At the HSE06 + SOC level, Hf2Pt2InSb in I-42d shows a Seebeck tensor component Saa at 600 K without doping of -2 μV K⁻¹, a Seebeck tensor component Saa at 900 K without doping of -43 μV K⁻¹, a thermoelectric power of the undoped crystal parallel to the c axis at 600 K of -86 μV K⁻¹ and a thermoelectric power of the undoped crystal parallel to the c axis at 900 K of -73 μV K⁻¹.